La<sub>3</sub>Cu<sub>3</sub>Bi<sub>4</sub> (I-43d), copper self-interstitial (Cu<sub>i</sub>), in the growth that favours it most by r²SCAN+rVV10 with HSE06 band edges → formation energy in the +1 charge state with the Fermi level at the valence band maximum 1.12 eV, formation energy in the 0 charge state with the Fermi level at the valence band maximum 1.66 eV
HfZr<sub>3</sub>O<sub>8</sub> (I-42m), oxygen-site vacancy (V<sub>O</sub>), site 8i at 0.25 0.25 0.1, in the growth that favours it most by r²SCAN with HSE06 band edges (remark: further charges may be stable) → formation energy in the +2 charge state with the Fermi level at the valence band maximum -8.13 eV, formation energy in the +1 charge state with the Fermi level at the valence band maximum -3.55 eV, formation energy in the 0 charge state with the Fermi level at the valence band maximum 0.90 eV
MgBe<sub>2</sub>Te<sub>3</sub> (Cc), nitrogen dopant on a tellurium site (N<sub>Te</sub>), site 4a at 0.36 0.4 0.1, in the growth that favours it most by r²SCAN+rVV10 with HSE06 band edges → formation energy in the 0 charge state with the Fermi level at the valence band maximum 2.99 eV, formation energy in the -1 charge state with the Fermi level at the valence band maximum 3.08 eV
velikite (Cu<sub>2</sub>HgSnS<sub>4</sub>), lanthanum dopant on a mercury site (La<sub>Hg</sub>), in the growth that favours it most by r²SCAN with HSE06 band edges → formation energy in the +1 charge state with the Fermi level at the valence band maximum 1.05 eV, formation energy in the 0 charge state with the Fermi level at the valence band maximum 1.74 eV
Hf<sub>2</sub>ON<sub>2</sub> (P1), nitrogen-site vacancy (V<sub>N</sub>), site 1a at 0.74 0.49 0.95, in the growth that favours it most by r²SCAN with HSE06 band edges → formation energy in the +3 charge state with the Fermi level at the valence band maximum -3.48 eV, formation energy in the +2 charge state with the Fermi level at the valence band maximum -2.00 eV, formation energy in the 0 charge state with the Fermi level at the valence band maximum 2.89 eV
pyrochlore La2Hf2O7 (Fd-3m), Zr on La's site, in the growth that favours it most by r²SCAN with HSE06 band edges → formation energy in the +1 charge state with the Fermi level at the valence band maximum -3.43 eV, formation energy in the 0 charge state with the Fermi level at the valence band maximum 1.43 eV, formation energy in the -2 charge state with the Fermi level at the valence band maximum 11.49 eV, formation energy in the -3 charge state with the Fermi level at the valence band maximum 16.85 eV
K4ZnAs2 (R-3m), Li on Zn's site, in the growth that favours it most by r²SCAN+rVV10 with HSE06 band edges (remark: further charges may be stable) → formation energy in the 0 charge state with the Fermi level at the valence band maximum 0.58 eV, formation energy in the -1 charge state with the Fermi level at the valence band maximum 1.59 eV
Ag<sub>2</sub>ScInO<sub>4</sub> (P-3m1), hydrogen interstitial (H<sub>i</sub>), in equilibrium with the phases into which the crystal would decompose by r²SCAN with HSE06 band edges → formation energy in the +1 charge state with the Fermi level at the valence band maximum 0.17 eV, formation energy in the 0 charge state with the Fermi level at the valence band maximum 2.29 eV, formation energy in the -1 charge state with the Fermi level at the valence band maximum 4.80 eV
CdZn<sub>3</sub>Se<sub>4</sub> (P-4m2), cadmium on the zinc site (Cd<sub>Zn</sub>), site 2f at 0.5 0.5 0.26, in the growth that favours it most by r²SCAN+rVV10 with HSE06 band edges → formation energy in the 0 charge state with the Fermi level at the valence band maximum 0.08 eV
LiCl·H<sub>2</sub>O (Cmcm), oxygen self-interstitial (O<sub>i</sub>), in the growth that favours it most by r²SCAN with HSE06 band edges → formation energy in the +2 charge state with the Fermi level at the valence band maximum 1.03 eV, formation energy in the +1 charge state with the Fermi level at the valence band maximum 1.36 eV, formation energy in the 0 charge state with the Fermi level at the valence band maximum 2.38 eV, formation energy in the -1 charge state with the Fermi level at the valence band maximum 5.65 eV, formation energy in the -2 charge state with the Fermi level at the valence band maximum 8.65 eV
SrYF<sub>5</sub> (C2/c), fluorine-site vacancy (V<sub>F</sub>), site 8f at 0.24 0.46 0.6, in the growth that favours it most by r²SCAN with HSE06 band edges (remark: further charges may be stable) → formation energy in the +1 charge state with the Fermi level at the valence band maximum -6.52 eV, formation energy in the 0 charge state with the Fermi level at the valence band maximum 0.88 eV, formation energy in the -1 charge state with the Fermi level at the valence band maximum 9.16 eV
stannite Cu<sub>2</sub>CdSiTe<sub>4</sub>, tellurium-site vacancy (V<sub>Te</sub>), in the growth that favours it most by r²SCAN+rVV10 with HSE06 band edges → formation energy in the 0 charge state with the Fermi level at the valence band maximum 2.41 eV, formation energy in the -1 charge state with the Fermi level at the valence band maximum 3.06 eV, formation energy in the -2 charge state with the Fermi level at the valence band maximum 4.15 eV